Simulation summary

With DFT-HSE06, we obtain for a germanium-on-nitrogen antisite in orthorhombic GeN6Sr7 in Pbcn (on the 8d position, fractional coordinates 0.04, 0.4, 0.36) (remark: further charges may be stable) a charge-state transition level (2+/3+) referenced to the VBM of 0.21 eV, a charge-state transition level (2+/3+) under the CBM of 1.94 eV, a charge-state transition level (+/2+) referenced to the VBM of 0.85 eV, a charge-state transition level (+/2+) under the CBM of 1.30 eV, a charge-state transition level (0/+) referenced to the VBM of 1.00 eV and a charge-state transition level (0/+) under the CBM of 1.15 eV.

Calculations on selenium-site fluorine in orthorhombic Cu2KNbSe4 in Ama2 (Wyck. 4b, frac. coords. 0.25 0.29 0.49) with r²SCAN+rVV10 with HSE06 band edges yield a charge-state transition level (0/+) referenced to the VBM of 1.31 eV, a charge-state transition level (0/+) under the CBM of 0.90 eV, a charge-state transition level (-/0) referenced to the VBM of 1.89 eV and a charge-state transition level (-/0) under the CBM of 0.32 eV.

With r²SCAN with HSE06 band edges, we obtain for O on N's site in CaMg3GeN4 in Cm (site 2a at 0.73 0 0.33) (remark: further charges may be stable) a charge-state transition level (-/+) referenced to the VBM of 2.17 eV.

Calculations on interstitial tantalum in rhombohedral O6Pb2TiZr in R3m with DD-RSH-CAM yield a charge-state transition level (3+/4+) referenced to the VBM of 3.93 eV and a charge-state transition level (3+/4+) under the CBM of 0.42 eV.

Calculations on Cl on O's site in LaNbO4 in I41/a with DFT-HSE06 (remark: further charges may be stable) yield a charge-state transition level (0/+) referenced to the VBM of 4.03 eV and a charge-state transition level (0/+) under the CBM of 1.75 eV.

Calculations on a defect pair of interstitial copper and oxygen-site sulfur in monoclinic HfO2 in P2_1/c with PBE0 (remark: S_O–Cu_i(+7) may not be converged; S_O–Cu_i(+6) may not be converged; the host may rearrange around S_O–Cu_i(+7); a level of S_O–Cu_i may be missing) yield a charge-state transition level (6+/7+) referenced to the VBM of 1.02 eV.

Calculations on interstitial Cu in YCuTe2 in P3m1 with DFT-HSE06 yield a charge-state transition level (0/+) referenced to the VBM of 1.10 eV and a charge-state transition level (0/+) under the CBM of 0.03 eV.

With r²SCAN with HSE06 band edges, we obtain for Al on C's site in 4H-SiC in P63mc (site 2b at 1/3 2/3 0.44) a charge-state transition level (2+/3+) referenced to the VBM of 0.47 eV, a charge-state transition level (2+/3+) under the CBM of 2.67 eV, a charge-state transition level (+/2+) referenced to the VBM of 0.74 eV and a charge-state transition level (+/2+) under the CBM of 2.40 eV.